Calculations on rhombohedral CsGeI3 [R3m] with PBEsol+D3(BJ) (remark: doubtful: this method may have relaxed the cell to another structure than the given one) yield a volume of the unit cell (hexagonal axes) of 566.6 Å³ and a number of formula units Z of 3.
With r2SCAN+rVV10, we obtain for orthorhombic KBi4S6 (potassium bismuth sulfide) [Cmcm] a volume of the unit cell (Z = 4) of 1158 Å³.
Calculations on CaPbCl4 [P4/nmm] with rev-vdW-DF2 yield a volume of the unit cell (12 atoms) of 316.1 Å³.
Calculations on BaMgGe [P4/nmm] with r2SCAN yield a volume of the unit cell (Z = 2) of 172.6 Å³.
With HSE06+D3, we obtain for LaWN3 [R3c] a volume of the unit cell (hexagonal axes) of 373.2 Å³, a number of atoms in the cell of 30 and a volume per atom of 12.44 Å³.
With PBEsol, we obtain for monoclinic Ba-Pd-In compound BaPdIn [C2/m] a volume of the unit cell (12 atoms) of 334.0 Å³ and a volume per atom of 27.83 Å³.
Calculations on cubic Na-Ca compound NaCa7 [Fm-3m] with r2SCAN yield a volume of the unit cell (32 atoms) of 1367 Å³ and a volume per atom of 42.73 Å³.
Calculations on monoclinic WO3 [P21/c] with PBE yield a volume of the unit cell (Z = 8) of 439.9 Å³.
Calculations on rhombohedral AgBiS2 (silver bismuth sulfide) [R-3m] with r2SCAN+D4 yield a volume of the unit cell (hexagonal axes) of 263.0 Å³, a number of atoms in the cell of 12 and a volume per atom of 21.92 Å³.
Calculations on zinc blende GaN with SevenNet-0 (machine-learned potential) yield a volume of the unit cell (8 atoms) of 93.93 Å³.
With r2SCAN, we obtain for cubic Rb4KCd3F12 (rubidium potassium cadmium fluoride) [Im-3m] a volume of the unit cell of 722.8 Å³ and a number of atoms in the cell of 40.
With r2SCAN+rVV10, we obtain for RbInSn2Te6 [P-31m] a volume of the unit cell (10 atoms) of 398.7 Å³ and a volume per atom of 39.87 Å³.
Calculations on rhombohedral Nb2AuC (niobium gold carbide) [R-3m] with HSE06 yield a volume of the unit cell (hexagonal axes) of 178.2 Å³ and a number of formula units Z of 3.
With r2SCAN, we obtain for rhombohedral Li3H (lithium hydride) [R-3m] a volume of the unit cell (hexagonal axes) of 166.4 Å³ and a number of formula units Z of 3.
With r2SCAN, we obtain for cubic LaRa2SbO6 [Fm-3m] a volume of the unit cell of 667.6 Å³ and a number of atoms in the cell of 40.
With rVV10, we obtain for trigonal Na2ThCl6 (sodium thorium chloride) [P-31m] a volume of the unit cell (9 atoms) of 253.8 Å³.